Li₂YSbTe₂Se₂ (space group P2/m, no. 10) | DFT-HSE06 (remark: doubtful: it includes the strain energy of another functional's geometry) | enthalpy of mixing ΔH_mix from the P2/m end members Li₂YSbTe₄ and Li₂YSbSe₄: 46.02 meV/atom